First-principles data

SnFeMnTa (F-43m, #216) by r²SCAN → Ta-projected ⟨ωph⟩ 121 cm⁻¹, Mn-projected ⟨ωph⟩ 211 cm⁻¹, Fe-projected ⟨ωph⟩ 192 cm⁻¹, Sn-projected ⟨ωph⟩ 151 cm⁻¹
La3VO5(OH)3 (P21/m), (12-1) surface, ending in H (out of VOH) over O, H, O2H, O, VO (out of VOH) and La, from the bulk band edges by r2SCAN+U → surface electron affinity χ 1.87 eV
Pt2PdSrO6 (Cmmm, #65) by r²SCAN → ε(0) 13.9
RhNi2Co2 (C2/m, #12) by r²SCAN → Co magnetic moment 2.08 μ_B, Ni magnetic moment 0.84 μ_B, Rh magnetic moment 0.84 μ_B
NiPd5Hg4 (P4/mmm), double counting: fixed, bands: pbesol, kelvin: 600 by PBEsol+DMFT at 600 K with a fixed double counting → proportion of states on the magnetic ions at the poorer edge of the DMFT band gap, defined as 0 if the gap is absent or set by a broad band 0.00 %
21R-SiC, substitutional aluminum impurity at the silicon site, 3a site at (0, 0, 0.24) by DD-RSH-CAM (remark: further charges may be stable) → ε(0/−) − Ev 0.67 eV, Ec − ε(0/−) 2.29 eV; vs experiment: SiC (6H, P63mc): defect level above the valence band = 239 meV (for Al, shallow acceptor); SiC (phase not stated, 4-layer polytype): defect level above the valence band = 200 meV (for Al, acceptor, approximate, same for the 3C, 4H and 6H polytypes, Hall effect)
C7H8BrNO2 (P21/c) by r2SCAN+rVV10 → electron effective mass at 3° from [10−1] 2.2 m_0, electron mass in a direction 22° away from the perpendicular to the b–c plane 2.5 m_0, conduction-band effective mass along b 9.8 m_0
Na2B14P2O5N14H2 (P-1, #2) by r2SCAN+rVV10 → magnetic moment per atom 0.00 Bohr magnetons per atom
I41/amd Sn(100) on Ima2 Ba2In2O5(100) by r2SCAN+rVV10 with HSE06 band edges (remark: this method failed a lab check: a barrier's change between two metals on one substrate) → electron injection barrier 0.08 eV, hole injection barrier 2.10 eV
rock-salt CrN (Fm-3m, #225) by r²SCAN → stiffness matrix element C33 608 GPa, stiffness matrix element C44 161 GPa, stiffness matrix element C66 161 GPa
Ge15S85 glass by r2SCAN+rVV10 (remark: a learned potential made the glass) → density ρ 2.32 g/cm3
CrSr2Cl6 (P2_1/c, #14) by r2SCAN+U+rVV10 → electron effective mass m* 25.00 m_0
TiMgSc2O (P4/mmm, #123) by r²SCAN → avg. Im ε_inter for λ from 800 to 2500 nm 32
Na2LiNiCl6 (P1) by HSE06 → largest magnitude of the magnetisation integrated over one Ni-centred atomic sphere 1.14 μ_B
Zr3N (R-3c, #167) by r²SCAN → K0 140 GPa
CuLuO3 (Pnma, #62), neutral oxygen vacancy, under oxygen-rich conditions, 8d position at fractional coordinates 0.15, 0.55, 0.7 by r²SCAN → unrelaxed formation energy E_f 2.71 eV, total moment difference (final − initial) 0.1 μ_B